LaRhPb₃ [I4mm, tetragonal] was studied in r²SCAN+rVV10+SOC, where its volume of the unit cell (Z = 2) equals 270.6 Å³ and its volume per atom equals 27.06 Å³.
Ti₆ZnSn₂ [P6̄2m, hexagonal] was studied in PET-MAD-S 1.6 (machine-learned potential) (remark: doubtful: it relaxed to a cell whose proportions differ from the given one's by over 8%), where its cell volume (Z = 1) equals 161.4 Å³.
BaSrTi2O6 [P4mm] was studied in CHGNet 0.3.0 (machine-learned potential), where its conventional cell volume equals 129.1 Å³ and its number of atoms in the cell equals 10.
Within GGA-PBE, TiGeO4 [I41md] is found to have a volume of the conventional unit cell of 246.0 Å³ and a number of formula units Z of 4.
Within r²SCAN, Sm₃AlS₆ [Cmc2₁, orthorhombic] is found to have a unit-cell volume (Z = 4) of 961.2 Å³ and a volume per atom of 24.03 Å³.
HfPt2S2Se4 [C2/m] was studied in LDA, where its conventional cell volume (18 atoms) equals 363.0 Å³.
K3CdB5O10 [P21/c] was studied in optB86b-vdW, where its unit-cell volume (Z = 4) equals 1021 Å³ and its volume per atom equals 13.43 Å³.
Within LDA+U, SrCeAlO₄ [I4mm, tetragonal] is found to have a volume of the conventional unit cell of 168.9 Å³ and a number of atoms in the cell of 14.
Within GGA-PBEsol, ordered Sn₂HgS₁.₅Te₁.₅ [Pm, monoclinic] is found to have a volume of the conventional unit cell of 343.6 Å³ and a number of atoms in the cell of 12.
Within PET-MAD-S 1.6 (machine-learned potential), BaSiF₆ [R3̄, rhombohedral] is found to have a unit-cell volume (hexagonal axes, 24 atoms) of 324.9 Å³ and a volume per atom of 13.54 Å³.
Within r²SCAN+rVV10, AlGeSe [R-3m] is found to have a unit cell volume (hexagonal axes, Z = 6) of 435.8 Å³ and a volume per atom of 24.21 Å³.
Cu5Te6 [C2/m] was studied in r²SCAN, where its unit cell volume equals 490.2 Å³ and its number of atoms in the cell equals 22.
Within r²SCAN, Ho₄Ge₅Si₂ [P2/m, monoclinic] is found to have a unit-cell volume of 224.5 Å³, a number of formula units Z of 1 and a volume per atom of 20.41 Å³.
Within GGA-PBEsol, ordered Sc₀.₇₅Al₀.₂₅N [Cmmm, orthorhombic] is found to have a conventional cell volume of 167.9 Å³ and a number of atoms in the cell of 16.
Within GGA-PBEsol, Zr₄PdAu [P4/mmm, tetragonal] is found to have a conventional cell volume (Z = 1) of 119.7 Å³ and a volume per atom of 19.96 Å³.
Within r²SCAN+rVV10, FeNi₂Cu [P4/mmm, tetragonal] is found to have a unit cell volume of 43.74 Å³, a number of atoms in the cell of 4 and a volume per atom of 10.94 Å³.